Simulation summary

* Mg2Co3Ga (space group R-3m), +2% biaxial strain in the (0001) plane, other dimensions held: PBEsol+DMFT calculated VBM–CBM gap 0.00 eV